Simulation summary

When rocksalt KBr in No. 225 is calculated with vdW-DF2, the volume of the unit cell is 298.2 Å³ and the number of atoms in the cell is 8.
When Li2MgSi in F-43m is calculated with r2SCAN, the volume of the unit cell (Z = 4) is 254.9 Å³ and the volume per atom is 15.93 Å³.
When orthorhombic RbInBr3 in No. 44 is calculated with PBEsol, the volume of the unit cell (20 atoms) is 806.1 Å³ and the volume per atom is 40.30 Å³.
When orthorhombic GaAl2BP4 in No. 38 is calculated with HSE06, the volume of the unit cell (Z = 2) is 290.0 Å³.
We ran rigid-ion Morse (force field) on 3R-ScCuO2 and found that its volume of the unit cell (hexagonal axes) is 152.7 Å³ and its number of formula units Z is 3.
We ran MACE-MPA-0 (machine-learned potential) on tetragonal V2FeAu in No. 123 and found that its volume of the unit cell (Z = 1) is 56.73 Å³.
We ran HSE06+D3 on monoclinic PbMn2I6 in No. 12 and found that its volume of the unit cell is 690.5 Å³ and its number of atoms in the cell is 18.
When orthorhombic CdSnZnO3 in No. 25 is calculated with PBEsol, the volume of the unit cell is 204.3 Å³ and the number of atoms in the cell is 12.
We ran r2SCAN+rVV10 on AgCu2SbO4 in C2/c and found that its volume of the unit cell (Z = 4) is 432.6 Å³.
When GaZr4Se4S4 in F-43m is calculated with PBE, the volume of the unit cell (Z = 4) is 1269 Å³.
We ran r2SCAN on trigonal LiCuMn3Se4 in No. 156 and found that its volume of the unit cell is 195.6 Å³, its number of atoms in the cell is 9 and its volume per atom is 21.73 Å³.
When trigonal MoPd2Au2 in No. 164 is calculated with r2SCAN, the volume of the unit cell (5 atoms) is 80.45 Å³.
We ran PET-OMat-S (machine-learned potential) on A15 V3Ir and found that its volume of the unit cell (Z = 2) is 109.5 Å³ and its volume per atom is 13.69 Å³.
When tetragonal BeCu2GeS4 in No. 82 is calculated with HSE06, the volume of the unit cell (Z = 2) is 276.9 Å³ and the volume per atom is 17.31 Å³.
We ran HSE06 on orthorhombic HgCd3Ta4O14 in No. 53 and found that its volume of the unit cell is 565.0 Å³, its number of atoms in the cell is 44 and its volume per atom is 12.84 Å³.
When tetragonal Hf2Nb2CN3 in No. 99 is calculated with PBEsol, the volume of the unit cell (8 atoms) is 89.04 Å³.